## Nb6Ni16Si7 (space group Fm-3m)
r2SCAN results
lightness in the CIE L*a*b* color space: 80
color coordinate a*: 1
CIELAB b*: 2
C* (CIELAB color): 2

## melt-quenched amorphous AsSbSe (atomic ratio As:Sb:Se = 19:42:39)
r2SCAN+rVV10 results
remark: a learned potential made the glass
specific heat capacity in the harmonic approximation at 100 K: 0.198 J/g·K
specific heat capacity in the harmonic approximation at 150 K: 0.227 J/g·K
specific heat capacity in the harmonic approximation at 200 K: 0.240 J/g·K
specific heat capacity in the harmonic approximation at 250 K: 0.247 J/g·K
specific heat capacity in the harmonic approximation at 300 K: 0.250 J/g·K
specific heat capacity in the harmonic approximation at 400 K: 0.254 J/g·K

## Ca3IrZn (space group P2_1/c)
r2SCAN results
maximum ρλ over the transport axes: 34.1 ×10⁻¹⁶ Ω m²

## Ni3Au2AgBi2 (space group Amm2)
PBEsol results
E_f: 0.19 eV per atom

## tetragonal Cu2WS4(001) with a cubic PtSn2(111) overlayer
r2SCAN+rVV10 results
minimum distance across the interface d_min: 2.87 angstrom
interface dipole: -0.20 eV

## AuCu5Sn2 (space group I4/mmm)
PBEsol results
bulk elastic modulus: 130 GPa

## Y8C3As2 (space group C2/m)
r2SCAN results
Y 4d partial density of states at the Fermi level per eV per Y atom: 0.60
C 2p partial density of states at the Fermi level per eV per C atom: 0.085
As 4s partial density of states at the Fermi level per eV per As atom: 0.011
As 4p partial density of states at the Fermi level per eV per As atom: 0.11

## Na2Li3CoO4 (space group Pnnm)
r2SCAN+U results
VB1–VB2 splitting in the spin channel of the VBM: 0.00 eV

## DyCuGe (space group P6_3mc)
r2SCAN results
shear elastic modulus: 56.5 GPa
Young's modulus of elasticity: 141 GPa
Poisson's ratio: 0.25
theoretical density: 8.84 g/cm³
hydrostatic bulk modulus: 83.4 GPa
universal anisotropy index A^U: 1.6

## Cs3Bi(AsO4)2 (space group P-3m1)
r2SCAN results
energy spacing of the two uppermost valence bands: 0.34 eV

## PrGdH2Br4 (space group P-6m2)
r2SCAN+rVV10 results
remark: 4f levels left out
energy above the convex hull: 6 meV/atom
theoretical density: 5.46 g/cm³
total magnetic moment without the Pr 4f contribution: 0.00 μB per formula unit

## 2H-chromium diselenide
r2SCAN+rVV10 results
shear elastic modulus: 22.8 GPa
Young's modulus of elasticity: 57.0 GPa
Poisson's ratio: 0.25
theoretical density: 5.75 g/cm³
hydrostatic bulk modulus: 31.9 GPa
universal anisotropy index A^U: 3.2

## velikite (Cu2HgSnS4), holes in the valence band
HSE06 with spin–orbit coupling results
Seebeck coefficient S at T = 900 K and doping concentration 1e+18 cm⁻³: 204 μV/K
Seebeck coefficient S at T = 900 K and doping concentration 1e+19 cm⁻³: 507 μV/K
Seebeck coefficient S at T = 900 K and doping concentration 1e+20 cm⁻³: 324 μV/K
Seebeck coefficient S at T = 900 K and doping concentration 1e+21 cm⁻³: 149 μV/K

## TiCu2Ni2 (space group I4/mmm), lattice fixed to that of TiCu2Al2
PBEsol results
remark: without LO-TO splitting
highest Γ-point phonon frequency: 187 1/cm

## PrAg2Ge2 (space group I4/mmm)
r2SCAN results
imaginary part of the interband dielectric function at 0.5 eV: 26
imaginary part of the interband dielectric function at 0.75 eV: 32
imaginary part of the interband dielectric function at 1 eV: 40
imaginary part of the interband dielectric function at 1.25 eV: 28
imaginary part of the interband dielectric function at 1.5 eV: 20
imaginary part of the interband dielectric function at 2 eV: 13

## TbPd2Sn (space group Fm-3m), 119Sn Mössbauer spectroscopy
r2SCAN results
Sn Mössbauer isomer shift with respect to CaSnO3 or SnO2: 1.58 mm/s
electric quadrupole splitting at the tin nucleus: 0.00 mm/s

## Ba5V2O4S8 (space group Cmce)
r2SCAN shifted to the HSE06 gap results
a-axis refractive index at 589 nm: 2.66
refractive index along the b axis at 589 nm: 2.38
refractive index nc at 589 nm: 2.21

## Yb2TeO6 (space group P321)
r2SCAN results
energy above the convex hull: 6 meV/atom
cohesive energy per atom: 5.12 eV per atom
theoretical density: 7.95 g/cm³
E_form (SOC): -2.542 eV per atom

## TaVIr2O8 (space group Immm), biaxially strained by +0.5% in the (001) plane
PET-OMat-S (machine-learned potential) results
lowest zone-centre optic mode frequency (negative when imaginary): 105.2 1/cm

## Sr6Mn5O15 (space group R32)
r2SCAN+U and HSE06 results
static relative permittivity: 16.7

## Fe3Pt (space group I4/mmm)
r2SCAN results
DOS at the Fermi level (SOC included): 0.68 per eV per atom
SOC-corrected cohesive energy: 4.89 eV per atom

## YCo2SiB (space group I4mm)
r2SCAN results
hyperbolic window width: 0.00 eV
mean interband ε″ (800–2500 nm): 22

## Cs6U5O12(AsO4)4 (space group P-1)
r2SCAN results
mean Cs Bader volume: 37.3 Å3
mean U Bader volume: 14.5 Å3
mean As Bader volume: 8.0 Å3
mean O Bader volume: 16.9 Å3

## CeNi5 (space group P6/mmm)
r2SCAN results
volume dependence of the magnetic moment, ∂ln m/∂ln V: 3.10
hydrostatic bulk modulus: 161 GPa